{"compound": "MgAs2", "space_group": "P21/c, #14", "method": "r2SCAN+rVV10", "hydrostatic bulk modulus [GPa]": 42.4}
{"compound": "La2Ag2Zn", "space_group": "C2/m, #12", "method": "DFT-r2SCAN", "hydrostatic bulk modulus [GPa]": 52.4}
{"compound": "La8Co3", "space_group": "R-3, #148", "method": "DFT-r2SCAN", "hydrostatic bulk modulus [GPa]": 23.3}
{"compound": "Ba2IrO4", "space_group": "I4/mmm, #139", "method": "DFT-r2SCAN", "hydrostatic bulk modulus [GPa]": 124}
{"compound": "PdAuV2S4", "space_group": "P-3m1, #164", "method": "DFT-r2SCAN", "hydrostatic bulk modulus [GPa]": 67.9}
{"compound": "La8Rh3Ir2", "space_group": "C2/m, #12", "method": "DFT-r2SCAN", "hydrostatic bulk modulus [GPa]": 34.4}
{"compound": "Pd9Cu2Au", "space_group": "P4/mmm, #123", "method": "DFT-r2SCAN", "hydrostatic bulk modulus [GPa]": 177}